| crystal | symmetry | theory | result |
|---|---|---|---|
| TlSbS2 | P-1 | r2SCAN | unit cell volume 235.4 Å³; number of atoms in the cell 8 |
| CaCl4Cs2 | No. 139 | PBEsol | unit cell volume 482.8 Å³; number of atoms in the cell 14 |
| MgTi2 | No. 63 | PET-MAD-S 1.6 (machine-learned potential) | unit cell volume (Z = 4) 221.1 Å³ |
| Ag2B2TeS2Se | C2 | PET-OMat-S (machine-learned potential) | unit cell volume 299.6 Å³; number of formula units Z 2 |
| InAl2P2As | P3m1 | PBEsol | unit cell volume (6 atoms) 136.9 Å³; volume per atom 22.82 Å³ |
| Ge4Si2Ti3 | No. 21 | PET-MAD-S 1.6 (machine-learned potential) | unit cell volume (Z = 2) 272.7 Å³ |
| Ba2BiO2Te3Y | No. 8 | MACE-MPA-0 (machine-learned potential) | unit cell volume 545.2 Å³; number of formula units Z 2 |
| FeSi-type AuBe | - | PBEsol+SOC | unit cell volume 100.5 Å³; number of formula units Z 4 |
| In10MgSe16 | No. 115 | r²SCAN+rVV10 | unit cell volume 715.0 Å³; number of formula units Z 1 |
| Ba2CdSe3 | No. 62 | r2SCAN | unit cell volume (Z = 4) 760.6 Å³ |
| Pt2AgGa | P4/mmm | WC | unit cell volume (Z = 1) 60.99 Å³ |
| BiAlO3 | P4mm | CHGNet 0.3.0 (machine-learned potential) | unit cell volume (Z = 1) 62.07 Å³ |
| Nb2CuC | P63/mmc | r2SCAN | unit cell volume (8 atoms) 111.7 Å³ |
| AgAlO2 | P63/mmc | MS-PBEl | unit cell volume 89.70 Å³; number of atoms in the cell 8 |
| Li2MnS4Sn | No. 121 | MACE-MPA-0 (machine-learned potential) | unit cell volume (Z = 2) 353.3 Å³; volume per atom 22.08 Å³ |
| BrIRb2 | No. 123 | PBE+D3 | unit cell volume 165.5 Å³; number of atoms in the cell 4 |
| Ga5SiTe4 | No. 87 | PBEsol | unit cell volume 491.5 Å³; number of atoms in the cell 20; volume per atom 24.57 Å³ |
| NaCl-type barium oxide | - | LDA | unit cell volume 162.1 Å³; number of formula units Z 4 |
| Mn2Na3O5 | No. 2 | r²SCAN+U | unit cell volume (Z = 2) 207.0 Å³ |
| Al3BSb4 | No. 25 | CHGNet 0.3.0 (machine-learned potential) | unit cell volume 207.0 Å³; number of formula units Z 1 |
| LaYCF | R-3m | r2SCAN | unit cell volume (hexagonal axes, 24 atoms) 472.3 Å³; volume per atom 19.68 Å³ |
| La4Co2In5 | P2/m | r2SCAN | unit cell volume (11 atoms) 294.9 Å³; volume per atom 26.81 Å³ |
| Ca4As2ClI | R-3m | PET-OMat-S+D3(BJ) (machine-learned potential) | unit cell volume (hexagonal axes) 665.1 Å³; number of formula units Z 3 |
| CuRuSn | No. 129 | r2SCAN | unit cell volume (6 atoms) 92.09 Å³ |
| Ge2Sn | No. 191 | MACE-MPA-0 (machine-learned potential) | unit cell volume 66.48 Å³; number of atoms in the cell 3; volume per atom 22.16 Å³ |
| LBO (lithium triborate) | - | PET-OMat (a learned potential that was trained on PBE), at its own relaxed structure and not DFT's | unit cell volume (Z = 4) 331.6 Å³; volume per atom 9.210 Å³ |
| palladium phosphide sulfide | No. 60 | r2SCAN | unit cell volume 449.8 Å³; number of atoms in the cell 24 |
| GeIn2O6Zn | No. 146 | MACE-MPA-0+D3(BJ) (machine-learned potential) | unit cell volume (hexagonal axes, 30 atoms) 342.8 Å³ |
| CoAg3Ti2Al2 | C222 | r2SCAN | unit cell volume (Z = 2) 247.7 Å³; volume per atom 15.48 Å³ |
| CsMg4N2As | P4/mmm | PET-MAD-S 1.6 (machine-learned potential) | unit cell volume (Z = 1) 159.5 Å³; volume per atom 19.93 Å³ |